Compound, Symmetry, Case, Method, Remark, Result
Co2CsP2, I4/mmm, +0.8% axial strain in the [001] direction, DFT-PBEsol, -, min. optical phonon freq. at Γ (imag. as negative) 73.64 1/cm
Sn5Pt3Ca2, Cmc21, -, DFT-r2SCAN, -, DOS(EF) 0.25 per eV per atom
AlPOTeSe2, P1, -, DFT-r2SCAN, -, static k value 7.8
V2Ta2SrO11, Cm, -, DFT-r2SCAN, -, mean atomic volume 14.8 A^3/atom
Pd6PtCu5, P2/m, -, DFT-r2SCAN, -, partial DOS of Pd 4d states at EF per eV and Pd atom 0.75; partial DOS of Pt 5d states at EF per eV and Pt atom 1.25; partial DOS of Cu 3d states at EF per eV and Cu atom 0.21
CdCl2-type NiCl2, -, -, PBEsol+U, "of the electrons alone, at long wavelengths, on the crystal relaxed again in that, with a U of 6.2 eV on Ni; relaxed again to a c axis 9% longer than its ground state's", real part of the refractive index 1.88; birefringence Δn 0.322
RbAgH2F4, I222, -, DFT-r2SCAN, -, "m*h,a 10 m_0; hole effective mass along c 13 m_0; mh* (∥ b) 21 m_0"
"AuSn (0001)/HfSi2 (010) stack, coincidence cell 2", -, -, r2SCAN+rVV10, -, shortest nearest-neighbor distance across the interface 2.47 Å
Sn4AgPd15, P4/mmm, -, DFT-r2SCAN, -, imaginary part of the interband dielectric function at 3 eV 11; imaginary part of the interband dielectric function at 5 eV 5.5
Al10Ru2Sr, Cmcm, -, DFT-r2SCAN, "metallic, and in good metals electrons carry most of the heat", B/G 1.55; longitudinal sound velocity 6.94 km s⁻¹; shear-wave speed cs 4.09 km s⁻¹; Debye-averaged speed of sound 4.53 km s⁻¹; Debye temperature TD 529 K; amorphous limit of the lattice thermal conductivity 1.3 W/(m·K)
InLiKBr3, P21/m, -, r2SCAN+rVV10, -, Li quadrupolar coupling constant CQ (absolute value) 0.046 MHz; highest Li NQR frequency 0.025 MHz; principal EFG component Vzz at the In site -6.72 ×10²¹ V/m²; asymmetry parameter of the electric field gradient at In 0.24; In quadrupolar coupling constant CQ (absolute value) 125 MHz; highest In NQR frequency 20.8 MHz
NpAuBa2S5, Cmc21, -, DFT-HSE06, -, theoretical energy band gap 0.00 eV
Ni5O8, R-3m, (01-15) surface, r2SCAN+U+rVV10, may be polar, E_surf 1.39 J/m^2
Al2CdB28, P1, -, DFT-r2SCAN, -, E_f -0.04 eV atom⁻¹
Sr2Pd3O8, R-3m, -, DFT-r2SCAN, -, effective LO phonon energy ħω_LO 56 meV
ordered Hf0.5Zr0.25Ti0.25O2, Cmm2, under biaxial strain of -2.4% in the (001) plane, DFT-PBEsol, -, static k value 57.6